{"formula": "monoclinic Bi2Au3Pd4", "sg": "#12", "xc": "r2SCAN", "450 nm reflectance [%]": 49, "550 nm reflectance [%]": 56, "633 nm reflectance [%]": 59, "650 nm reflectance [%]": 59}
{"formula": "hexagonal In3PtPd2Y3", "sg": "#189", "xc": "r2SCAN", "ω_p [eV]": 3.67, "rms band velocity at the Fermi level [×10⁵ m/s]": 3.42, "figure of merit ρ_0λ [×10⁻¹⁶ Ω m²]": 15.3, "lowest free-carrier plasma energy [eV]": 2.96, "ω_p,max [eV]": 4.80, "ρλ along the most favorable axis [×10⁻¹⁶ Ω m²]": 9.32}
{"formula": "monoclinic diarsenic triselenide", "sg": "#14", "case": "antisite Se on the As sublattice, at (0.37, 0.2, 0.76), Wyckoff 4e, for the growth condition that minimizes the defect's E_f", "xc": "r2SCAN+rVV10 with HSE06 band edges", "midgap formation energy [eV]": 0.80}
{"formula": "monoclinic NiPd2CoSi4", "sg": "#6", "xc": "LAK", "remark": "doubtful: it includes the strain energy of another functional's geometry", "formation energy from the elements [eV per atom]": -0.22}
{"formula": "CuBeCr4S8", "sg": "F-43m", "xc": "HSE06", "computed bandgap [eV]": 0.00}
{"formula": "orthorhombic Os3TaSc2", "sg": "#65", "case": "(010)-oriented surface", "xc": "r2SCAN", "surface energy γ [J m-2]": 2.38}
{"formula": "niningerite (magnesium monosulfide)", "measured": "zone-centre TO phonon 237 cm⁻¹ (NaCl type)", "xc": "LDA", "zone-centre transverse optical phonon frequency [cm⁻¹]": 252}
{"formula": "monoclinic FeAgP2O7", "sg": "#14", "xc": "r2SCAN+U", "rate of change of the band gap with pressure [meV/GPa]": -10.7, "computed band-gap deformation potential dE_g/d ln V [eV]": 0.95, "computed rate of change of the minimum vertical gap with the natural logarithm of volume [eV]": 0.97, "volume scaling exponent of the magnetic moment": 0.02, "bulk modulus of elasticity [GPa]": 89.3}
{"formula": "rhombohedral ZnK2GeCl6", "sg": "#146", "case": "under biaxial strain of -1.5% in the (10-10) plane", "xc": "HSE06", "volume [Å³/atom]": 33.6}
{"formula": "monoclinic UTlTe2Cl", "sg": "#11", "xc": "r2SCAN+rVV10", "hole effective mass along the b axis [m₀]": 0.46, "m_h* (2° from c) [m₀]": 18}
{"formula": "La2RhAl3", "sg": "P63/mmc", "xc": "r2SCAN", "La-site V_zz [×10²¹ V/m²]": 14.4, "EFG asymmetry parameter η at the La site": 0.00, "absolute value of the nuclear quadrupole coupling constant of lanthanum [MHz]": 71.8, "La NQR frequency ν_NQR (highest line) [MHz]": 15.4, "Rh-site V_zz [×10²¹ V/m²]": 0.37, "EFG asymmetry parameter η at the Rh site": 0.00}
{"formula": "rhombohedral Sn6Si3Ge", "sg": "#160", "case": "+1% [11-20] uniaxial strain", "xc": "r2SCAN+rVV10+SOC", "elastic strain energy [meV per atom]": 0.785, "axial stress under uniaxial loading (tensile positive) [GPa]": 0.877}
{"formula": "monoclinic Au2Sc2GeSi", "sg": "#6", "xc": "r2SCAN", "number of electrons in occupied 3d states per Sc atom": 1.9, "band center ε_3d − E_VBM of occupied Sc states [eV]": -2.66, "number of electrons in occupied 5d states per Au atom": 9.4, "band center ε_5d − E_VBM of occupied Au states [eV]": -5.93, "number of electrons in occupied 4s states per Ge atom": 1.6, "band center ε_4s − E_VBM of occupied Ge states [eV]": -8.79}
{"formula": "Li2HfO3", "sg": "C2/c", "case": "N on O's site, site 4c at 0.25 0.25 0, in the growth that favours it most", "xc": "r2SCAN with HSE06 band edges", "remark": "further charges may be stable", "midgap formation energy [eV]": 1.33}
{"formula": "hexagonal Fe3Zr2Ge", "sg": "#194", "xc": "r2SCAN", "shear modulus G [GPa]": 91, "tensile modulus [GPa]": 222}
{"formula": "orthorhombic Ga2SiSe", "sg": "#43", "xc": "MACE-MPA-0 (machine-learned potential)", "volume [Å³/atom]": 23.6}
{"formula": "usovite-type Fe2CoCaBa2F14", "xc": "r2SCAN+U", "saturation magnetization [T]": 0.30}
{"formula": "rhombohedral SnMnTe2", "sg": "#166", "xc": "r2SCAN+rVV10", "1D u_rms(Mn) at 298 K [Å]": 0.118, "1D u_rms(Sn) at 298 K [Å]": 0.115, "1D u_rms(Te) at 298 K [Å]": 0.103}
{"formula": "hexagonal Ga4ZnSr", "sg": "#191", "xc": "PET-OMAD-S (machine-learned potential)", "lowest zone-center optical phonon frequency (negative if imaginary) [cm⁻¹]": 31.93}
{"formula": "hexagonal Ir2RuB2", "sg": "#194", "case": "(0001)-oriented surface", "xc": "r2SCAN", "surface energy γ [J m-2]": 2.23}
{"formula": "zincblende cadmium(II) telluride", "sg": "#216", "xc": "r2SCAN + SOC", "remark": "The undoped crystal's own electrons and holes change the coefficient by 10 μV/K or more up to 10¹⁸ per cm³ at 900 K, and the second set's often at heavier doping and lower temperature too. Those values hang on the gap, and on giving electrons and holes the same relaxation time. r2SCAN usually makes a gap too narrow. HSE06 gives these bands a gap of 1.28 eV", "Seebeck coefficient S of the undoped material at 600 K [μV K⁻¹]": -553, "Seebeck coefficient S of the undoped material at 900 K [μV K⁻¹]": -362}
{"formula": "monoclinic KCs2HS2O8", "sg": "#12", "xc": "r2SCAN", "remark": "doubtful", "harmonic average of the effective mass of holes over crystal directions [m₀]": 6.063}
{"formula": "HfNiPd", "sg": "I4mm", "xc": "r2SCAN", "resistivity × MFP, worst axis [×10⁻¹⁶ Ω m²]": 17.1}
{"formula": "tetragonal Al4CON2", "sg": "#121", "xc": "r2SCAN", "1D u_rms(Al) at 0 K [Å]": 0.043, "1D u_rms(C) at 0 K [Å]": 0.050, "1D u_rms(O) at 0 K [Å]": 0.051, "1D u_rms(N) at 0 K [Å]": 0.048}
{"formula": "β-Ga2O3/β-AlGaO3 on β-Ga2O3(010)", "xc": "a dielectric-dependent hybrid + SOC", "conduction band offset ΔE_c (positive if lower in β-Ga2O3) [eV]": 1.06, "computed bandgap of β-Ga2O3 [eV]": 5.04, "computed bandgap of β-AlGaO3 [eV]": 6.12}
{"formula": "Fe3Ir", "sg": "P63/mmc", "xc": "r2SCAN + SOC", "Fe orbital magnetic moment (spin quantization axis along b) [μB]": 0.079, "orbital moment per Fe atom (M ∥ c) [μB]": 0.096}
{"formula": "monoclinic Na3BSe3", "sg": "#14", "xc": "HSE06", "computed minimum direct energy gap [eV]": 3.29, "volumetric mass density [g/cm3]": 3.19, "formation energy with respect to competing phases [meV per atom]": 15}
{"formula": "monoclinic Pu2Cs2O7", "sg": "#12", "xc": "r2SCAN+U", "hull distance [meV per atom]": 0.0, "volumetric mass density [g/cm3]": 6.81}
{"formula": "monoclinic Cr2V2C3", "sg": "#12", "xc": "r2SCAN", "1D u_rms(V) at 0 K [Å]": 0.036, "1D u_rms(Cr) at 0 K [Å]": 0.038, "1D u_rms(C) at 0 K [Å]": 0.050}
{"formula": "orthorhombic SnY3Te2", "sg": "#71", "xc": "r2SCAN+rVV10", "computed band gap in the presence of spin-orbit coupling [eV]": 0.00}
{"formula": "trigonal SnSbAs", "sg": "#156", "xc": "r2SCAN+rVV10", "Sn-site V_zz [×10²¹ V/m²]": -0.97, "EFG asymmetry parameter η at the Sn site": 0.00, "Sb-site V_zz [×10²¹ V/m²]": 0.62, "EFG asymmetry parameter η at the Sb site": 0.00, "absolute value of the nuclear quadrupole coupling constant of antimony [MHz]": 8.11, "Sb NQR frequency ν_NQR (highest line) [MHz]": 2.43}
{"formula": "Ba3UHf2O9", "sg": "P-3m1", "xc": "r2SCAN+U", "d_NN(Hf–O) [Å]": 2.07, "d_NN(U–O) [Å]": 2.23, "d_NN(Ba–O) [Å]": 2.98}